monoclinic TiCl3 (space group C2/c, #15) | r2SCAN+U+rVV10 | mean Bader atomic volume of titanium: 9.5 Å^3 | mean Bader atomic volume of chlorine: 29.0 Å^3
α-quartz SiO2 (space group P3221, #154), pair made of Hf incorporated on the Si sublattice and Hf incorporated on the Si sublattice (Hf_Si–Hf_Si) | DFT-HSE06 | E_bind for Fermi level at the valence band maximum (> 0 is attractive): 0.31 eV | E_bind for Fermi level in the middle of the gap (> 0 is attractive): -0.27 eV | E_bind for Fermi level at the conduction band minimum (> 0 is attractive): 0.40 eV | E_bind for neutral defects (> 0 is attractive): -0.27 eV
Na10SrSi12 (space group I-43m) | r2SCAN+SOC | hole-band spin splitting: 0.00 meV | energy separation of the spin-split conduction bands: 0.00 meV
orthorhombic Sc2CoPt3Ag2 (space group Fmmm, #69) | DFT-r2SCAN | avg. distance from Co to its 12 NNs: 2.825 angstrom